First-principles data

According to r2SCAN+rVV10, BiIn2Te4 (space group I4/m) has a unit cell volume (14 atoms) of 500.6 Å³ and a volume per atom of 35.76 Å³.
According to r2SCAN+rVV10, Na4WSe4S (space group Pnma) has a unit cell volume (Z = 4) of 1009 Å³ and a volume per atom of 25.23 Å³.
According to r2SCAN, Cs2MgO2 (space group Ibam) has a unit cell volume (20 atoms) of 461.8 Å³ and a volume per atom of 23.09 Å³.
At the EAM (force field) level, CoCu2 (space group Fm-3m) shows a unit cell volume (12 atoms) of 170.5 Å³.
At the LDA level, antiperovskite Sr3PbO (space group Pm-3m) shows a unit-cell volume (Z = 1) of 129.1 Å³ and a volume per atom of 25.83 Å³.
At the r2SCAN level, PdF2 (palladium(II) fluoride) (space group I41/amd) shows a unit-cell volume of 179.5 Å³ and a number of formula units Z of 4.
At the SOGGA level, Au2MgZn (space group P4/mmm) shows a unit cell volume of 64.18 Å³, a number of formula units Z of 1 and a volume per atom of 16.04 Å³.
According to LDA, AuSn2 (space group I4/mcm) has a cell volume V of 272.2 Å³, a number of atoms in the cell of 12 and a volume per atom of 22.68 Å³.
At the r2SCAN+rVV10 level, Sr3Sb2O (space group Cmcm) shows a unit cell volume (24 atoms) of 702.5 Å³ and a volume per atom of 29.27 Å³.
At the HSE06 level, La2SbTe (space group R-3m) shows a unit cell volume (hexagonal axes) of 411.6 Å³ and a number of atoms in the cell of 12.
According to r2SCAN+rVV10, Cs2PdI6 (space group I4/mmm) has a unit cell volume of 729.0 Å³, a number of formula units Z of 2 and a volume per atom of 40.50 Å³.
At the PBEsol level, CaNi2Ge2 (space group I4/mmm) shows a cell volume of 161.1 Å³ and a number of atoms in the cell of 10.